Computed values

Task: estimate the r2SCAN with HSE06 band edges result for a nitrogen-for-oxygen substitution (N_O) in Cu₃POSe₃ (space group Cm, No. 8) (in the growth that favours it most).
Answer: formation energy (charge 0, Fermi level at VBM) 1.39 eV and formation energy (charge -1, Fermi level at VBM) 1.45 eV

Q: What does r2SCAN+rVV10 give for Rb3Sc3ZrSe8 (space group R-3m)?
A: The dNN(Sc–Se) is 2.71 Å, the dNN(Zr–Se) is 2.72 Å and the dNN(Rb–Se) is 3.37 Å.

Q: What does DFT-r2SCAN give for MgGaAl (space group I4₁/amd, No. 141)?
A: The net magnetization is 0.00 μB per atom.

Q: What does DFT-r2SCAN give for Pt₇Ge₂B₂ (space group Cmmm, No. 65)?
A: The ε1 at 633 nm is -0.48 and the ε″(633 nm) is 25.